{"formula": "Y₂Ag₃", "sg": "I4/mmm", "xc": "r2SCAN meta-GGA", "rms electron velocity at the Fermi level [10⁵ m/s]": 4.90, "plasma frequency along the a axis [eV]": 4.36, "plasma frequency along the b axis [eV]": 4.36, "plasma energy along the c direction [eV]": 4.06}
{"formula": "Mo₃Pd₄", "sg": "R3̄", "xc": "r2SCAN meta-GGA", "rms electron velocity at the Fermi level [10⁵ m/s]": 2.05, "plasma frequency along the a axis [eV]": 2.70, "plasma frequency along the b axis [eV]": 2.70, "plasma energy along the c direction [eV]": 2.81}